First-principles data

At the r2SCAN meta-GGA level, Na2PdP2O7 (C2/c) shows a nearest-neighbour bond length d(P–O) of 1.49 angstrom, a nearest-neighbour bond length d(Pd–O) of 2.01 angstrom and a nearest-neighbour bond length d(Na–O) of 2.30 angstrom.
According to r2SCAN meta-GGA, Ba2BiRhO6 (Fm-3m) has a nearest-neighbour bond length d(Rh–O) of 1.97 angstrom, a nearest-neighbour bond length d(Bi–O) of 2.25 angstrom and a nearest-neighbour bond length d(Ba–O) of 2.99 angstrom.